With r2SCAN with HSE06 band edges, we obtain for interstitial Mo in scheelite-type SrMoO4 (I41/a) (remark: further charges may be stable) an emission linewidth at room temperature for hole capture by the +1 charge state of 0.58 eV.